Y3Ga5ZrO14 in P321 by r2SCAN meta-GGA → maximum electronic contribution to the Pockels coefficient 0.56 pm/V
aluminium monoxycarbide (Al₂CO) in R3̄m, +3% biaxial strain in (112̄0), no Poisson relaxation by MACE-MPA-0 (machine-learned potential) → softest optical mode frequency at q = 0 (negative if unstable) 99.10 cm^-1
SrAuZnSi₂ in I4̄m2 by OFR2 → electronic DOS in a window of about ±0.2 eV centered on the Fermi energy 0.229 states/eV per atom
TiFe2Ni in P4/mmm by r2SCAN meta-GGA → calculated density 7.43 g cm⁻³
La₆IrPt₅ in C2/m by r2SCAN meta-GGA → maximum ρλ over the transport axes 17.8 ×10⁻¹⁶ Ω m²
Sn (100) on a Hf-terminated SrHfO₃ (101) (orthorhombic perovskite structure) substrate by r2SCAN+rVV10 (remark: this method failed a lab check: a work of adhesion's change between two substrates) → ideal work of separation 0.660 J/m^2, work of adhesion (capped at twice the metal surface energy) 0.659 J/m^2, wetting angle 83.7 deg
RbGdSe₄ in P4/nbm by HSE06 hybrid DFT → calculated VBM–CBM gap 1.32 eV
LiBaCeSe₃ in Cmcm by r2SCAN+rVV10 → size of the Ba NMR quadrupolar coupling CQ 17.1 MHz, highest-frequency Ba NQR line 9.02 MHz
BiCuO₂ in P2₁/m, Cu_Bi, optimal growth conditions for forming the defect by r2SCAN+rVV10 with HSE06 band edges (remark: further charges may be stable) → formation energy in the -1 charge state with the Fermi level at the valence band maximum 1.98 eV, formation energy in the -2 charge state with the Fermi level at the valence band maximum 3.71 eV
La₁₂Ni₆O₂₅ in C222 by r2SCAN+U → NN Ni–O separation 1.94 Å, NN La–O separation 2.30 Å
Ca₃Ag₂ in P3̄m1 by PET-MAD-S 1.6 (machine-learned potential) → softest optical mode frequency at q = 0 (negative if unstable) 65.79 cm^-1
Au₈Ge in I4/mmm by r2SCAN+SOC → electronic DOS in a window of about ±0.4 eV centered on the Fermi energy 0.336 states/eV per atom
In₃GaN₄ in P4̄m2 by MACE-MPA-0 (machine-learned potential) → E_form -0.06 eV per atom
(010) NdTe₂Se surface in Cmcm by r2SCAN+rVV10 → vacuum work function 4.89 eV
C₅H₁₁NO₅S in P1̄ by r2SCAN+rVV10 → NN H–O separation 0.97 Å, NN H–N separation 1.03 Å, NN C–H separation 1.09 Å, NN C–O separation 1.41 Å, NN O–S separation 1.43 Å
C19H15ClN2O in P-1 by r2SCAN+rVV10 → average Bader charge of C 0.11 e, average Bader charge of H 0.07 e, average Bader charge of O -1.16 e, average Bader charge of N -0.80 e, average Bader charge of Cl -0.26 e
Ge₄Zn₂O₄Br₃Cl in P1, pressure: 8 GPa by r2SCAN+rVV10 → d_max from Cl to its first coordination shell 2.425 Å, relative change in volume ΔV/V0 -14.17 %
K₃PuV₂O₈ in P3̄m1 by r2SCAN meta-GGA → mean atomic volume 16.8 Å^3/atom
(010) Ti₂Mo₂CN surface in Imm2, 4.2 Å thick by r2SCAN meta-GGA → mean nearest-neighbour distance 2.046 Å, film thickness (nucleus to nucleus) 2.796 Å, shortest nearest-neighbor distance 2.019 Å
ZrNbSi₂ in Pbam by r2SCAN meta-GGA → magnetization M 0.00 Bohr magnetons per atom
TaPd2 in Immm by DFT (PBEsol) → E_form -0.49 eV per atom
BaCa₃Se₄ in P6₃/mmc, at a temperature of 600 K by r2SCAN+rVV10 → phonon thermal conductivity in the a direction inside one 100 nm grain 2.1 W m⁻¹ K⁻¹, lattice thermal conductivity along the b axis within a single 100 nm grain 2.1 W m⁻¹ K⁻¹, κL ∥ c (within one 100 nm grain) 1.6 W m⁻¹ K⁻¹
Sc₂Co₂Ni₁₅ in P6₃/mmc by r2SCAN meta-GGA → largest atomic magnetic moment 1.95 Bohr magnetons, net magnetization 0.58 T, magnitude of the spin polarization at the Fermi level 70 %, lowest energy among non-FM spin configurations, referenced to FM 19 meV per magnetic atom
Zr₆O₂N in Pnnm by r2SCAN meta-GGA → 4d-projected electron count per Zr site in the occupied bands 2.8, Zr 4d-band center vs. EF (occupied states) -1.86 eV, 2p-projected electron count per O site in the occupied bands 4.8, O 2p-band center vs. EF (occupied states) -6.77 eV, 2p-projected electron count per N site in the occupied bands 4.1, N 2p-band center vs. EF (occupied states) -4.89 eV